Computed values

Hf2ON2 (P1) by r2SCAN → energy above hull (E_hull) 0.0 meV/atom, cohesive energy of the solid 7.50 eV per atom, ρ 10.5 g cm⁻³, formation enthalpy with spin-orbit coupling -2.464 eV per atom
AsS glass (atomic ratio As:S = 39:61) by r2SCAN+rVV10 (remark: a learned potential made the glass; this method failed its lab check; its conductivities tend to be low) → 600 K thermal conductivity by the Allen-Feldman (AF) method 0.191 W/mK
ScAs on InP(110) by r2SCAN with HSE06 band edges (remark: this method failed a lab check: a barrier's change between two contacts on one III–V crystal; this method failed a lab check: a barrier's change between two nitrides or other such compounds on Si or Ge) → Schottky barrier height for electrons 0.27 eV, Schottky barrier height for holes 1.07 eV
Au2Pd3Y (Cmmm) by r2SCAN → E_f -0.65 eV per atom
M'-GdTaO4(010)/trigonal BaMg2P2(0001) interface by r2SCAN+rVV10 → ideal work of separation (W_sep) 0.866 J/m², smallest cross-interface atomic separation 2.00 Å, interface dipole (ID) -0.180 eV
AlCoMg30O32 (P4/mmm) by r2SCAN+U → local magnetic moment on Co 1.84 μ_B
B2AsBi (R3m), +2% uniaxial strain along [11-20] by r2SCAN → average Poisson strain -0.298 %
double perovskite TaInCa2O6, at 300 K by r2SCAN → κ_lat 5.0 W/mK, isotopically pure κ_ph 5.0 W/mK, lattice thermal conductivity κ_L for 100 nm grains 3.6 W/mK, lattice heat diffusivity 1.9 mm²/s, volumetric heat capacity at constant volume 2.64 MJ/(m³ K), heat-capacity-weighted anharmonic phonon linewidth as a percentage of frequency 2.4
Sc2TeS (R3m), (11-20) surface, 7.5 Å film by v2-sregTM → vacuum work function 3.57 eV
SnGa2In2 (C2/m) by r2SCAN → Drude plasma energy ħΩ_p 5.13 eV, square root of the mean-square Fermi velocity 8.23 ×10⁵ m/s, resistivity–mean free path product (ρλ) 16.4 ×10⁻¹⁶ Ω m², smallest principal plasma frequency 4.41 eV, Drude plasma energy (maximum over directions) 5.84 eV, best-axis ρλ 13.4 ×10⁻¹⁶ Ω m²
TiF4 (C2/c) by r2SCAN+rVV10 shifted to the HSE06 gap → photon energy hν at the 1 per micron onset of direct absorption 7.30 eV, theoretical excess of the optical onset over the energy gap 0.05 eV, photon energy hν at the 10 per micron onset of direct absorption 7.40 eV, direct absorption coefficient at 589 nm 0.00 per μm, ideal PCE at 0.5 μm absorber thickness (direct transitions only) 0.0 %
pyroxene-type BiGaO3(001) contacted by tetragonal Ir3Si(001) by r2SCAN+rVV10 with HSE06 band edges (remark: this method failed a lab check: a barrier's change between two metals on one substrate) → Schottky barrier height for electrons 1.16 eV, Schottky barrier height for holes 1.79 eV